Crystal; Space group; Functional; Result
NiP3; Im-3; r2SCAN; "electron–phonon coupling constant λ 0.57; share of the total EPC constant due to the three lowest-frequency phonon branches 6 %; superconducting transition temperature 4.8 K; Tc (anisotropic) 5.2 K; McMillan Tc 5.3 K; Allen-Dynes superconducting critical temperature 5.4 K"
intermetallic TmNi4In; F-43m; r2SCAN; "electron–phonon coupling constant λ 0.24; share of the total EPC constant due to the three lowest-frequency phonon branches 19 %; critical temperature for superconductivity with the 4f electrons treated as nonmagnetic 0.00 K; anisotropic superconducting Tc neglecting 4f magnetic moments 0.00 K; electronic specific heat coefficient γ including electron-phonon enhancement 13 mJ/(K² mol of formula units); DOS at EF summed over both spin channels 0.75 per eV per atom"
bismuth indium telluride (Bi2InTe4); R-3m; PBEsol + SOC; "electron–phonon coupling constant λ 1.25; share of the total EPC constant due to the three lowest-frequency phonon branches 22 %; superconducting transition temperature 7.4 K; Tc (anisotropic) 7.7 K; McMillan Tc 7.1 K; Allen-Dynes superconducting critical temperature 7.7 K"
intermetallic TaRh3Al2; P4/mmm; r2SCAN; "electron–phonon coupling constant λ 0.32; share of the total EPC constant due to the three lowest-frequency phonon branches 72 %; superconducting transition temperature 0.00 K; Tc (anisotropic) 1.1 K; electronic specific heat coefficient γ including electron-phonon enhancement 5.5 mJ/(K² mol of formula units); DOS at EF summed over both spin channels 0.30 per eV per atom"
AlB2-type tantalum diboride; P6/mmm; r2SCAN; "electron–phonon coupling constant λ 1.12; share of the total EPC constant due to the three lowest-frequency phonon branches 76 %; superconducting transition temperature 15 K; Tc (anisotropic) 16 K; McMillan Tc 16 K; Allen-Dynes superconducting critical temperature 18 K"